DFT-r2SCAN run on MgAu3In (space group Cm) finished: unit cell volume = 183.6 Å³, number of formula units Z = 2
PET-MAD-S 1.6 (machine-learned potential) run on rock-salt SnTe (space group Fm-3m) finished: volume of the unit cell = 260.5 Å³, number of atoms in the cell = 8
SCAN run on Hf4C3N (space group Pm-3m) finished: unit cell volume = 96.27 Å³, number of atoms in the cell = 8, volume per atom = 12.03 Å³
rigid-ion Morse (force field) run on TiSnO4 (space group I-4m2) finished: unit cell volume (12 atoms) = 147.8 Å³
DFT-PBEsol run on HfV2N2 (space group Immm) finished: unit cell volume (10 atoms) = 113.2 Å³
DFT-PBEsol run on Zr2Pt2GaBi (space group I-42d) finished: unit-cell volume (24 atoms) = 502.4 Å³, volume per atom = 20.94 Å³
PET-OMat-S (machine-learned potential) run on V4NiRh3 (space group Amm2) finished: volume of the unit cell = 213.0 Å³, number of atoms in the cell = 16
DFT-PBE run on Cu2TiAl (space group Fm-3m) finished: unit cell volume = 219.7 Å³, number of atoms in the cell = 16
DFT-r2SCAN run on WC-type VN (space group P-6m2) finished: cell volume (2 atoms) = 17.05 Å³, volume per atom = 8.524 Å³
DFT-r2SCAN run on Cd4SnTe5 (space group Immm) finished: unit cell volume = 574.9 Å³, number of formula units Z = 2
DFT-r2SCAN run on MgInGaTe4 (space group I-4) finished: volume of the unit cell (Z = 2) = 478.4 Å³
DFT-r2SCAN run on LaAu3Zn5 (space group P63/mmc) finished: volume of the unit cell = 332.3 Å³, number of atoms in the cell = 18, volume per atom = 18.46 Å³
DFT-PBEsol run on PbCd3S4 (space group Cm) finished: volume of the conventional unit cell (Z = 2) = 402.5 Å³, volume per atom = 25.15 Å³
MEAM (force field) run on L11 PtCu (space group R-3m) finished: conventional cell volume (hexagonal axes, 6 atoms) = 82.91 Å³
r2SCAN+rVV10 run on GeS2 (space group P42/nmc) finished: unit cell volume (Z = 2) = 133.0 Å³
PET-MAD-S 1.6 (machine-learned potential) run on Pb6Sn4Se4TeS5 (space group Pm) finished: unit cell volume = 572.7 Å³, number of atoms in the cell = 20
DFT-PBEsol run on Mg2HgZnS4 (space group R3m) finished: unit cell volume (hexagonal axes) = 537.3 Å³, number of formula units Z = 3
DFT-r2SCAN run on K2Pt(CN)4Br2 (space group P21/c) finished: cell volume V = 537.7 Å³, number of formula units Z = 2
PBE+D3 run on L12 LaPb3 (space group Pm-3m) finished: volume of the unit cell (4 atoms) = 118.2 Å³
DFT (LDA) run on Si3C2 (space group R3m) finished: unit cell volume (hexagonal axes, Z = 6) = 350.6 Å³
DFT-r2SCAN run on BaCu4Sn2 (space group I4/mcm) finished: volume of the conventional unit cell (28 atoms) = 542.1 Å³, volume per atom = 19.36 Å³
DFT-PBEsol run on Pt3Ge (space group I4/mcm) finished: unit-cell volume (16 atoms) = 240.4 Å³
DFT-PBEsol run on InGaAl2O6 (space group Cm) finished: volume of the conventional unit cell (20 atoms) = 216.6 Å³
DFT (LDA) run on 2H-WSe2 (space group P63/mmc) finished: unit cell volume (6 atoms) = 117.7 Å³